DFT-HSE06 run on CeCr(AsO4)2 [P-3] finished: maximum magnitude of the atomic-sphere moment μ(Cr) = 2.44 Bohr magnetons, maximum magnitude of the atomic-sphere moment μ(Ce) = 0.97 Bohr magnetons
DFT-r2SCAN run on TaZn2 [P6_3/mmc], (11-20)-oriented surface finished: work function = 4.61 eV